## beta-ZrBaF₆
r2SCAN results
percent expansion of the a axis for 1% volume expansion: 0.33
percent change in lattice parameter b per 1% change in volume: -0.29
per cent change in c-axis length for a unit-cell volume change of 1 per cent: 0.96

## Ti₆C₃N₂ (space group No. 12)
r2SCAN results
percent expansion of the a axis for 1% volume expansion: 0.34
percent change in lattice parameter b per 1% change in volume: 0.33
per cent change in c-axis length for a unit-cell volume change of 1 per cent: 0.33

## orthorhombic ZrSrO₃ (space group No. 62)
r2SCAN results
percent expansion of the a axis for 1% volume expansion: 0.34
percent change in lattice parameter b per 1% change in volume: 0.34
per cent change in c-axis length for a unit-cell volume change of 1 per cent: 0.32

## MnLa₄OSe₆ (space group No. 186)
r2SCAN results
percent expansion of the a axis for 1% volume expansion: 0.33
per cent change in c-axis length for a unit-cell volume change of 1 per cent: 0.33

## Ca3Cu2Zn2P4 (space group P-3m1)
r2SCAN results
percent expansion of the a axis for 1% volume expansion: 0.26
per cent change in c-axis length for a unit-cell volume change of 1 per cent: 0.47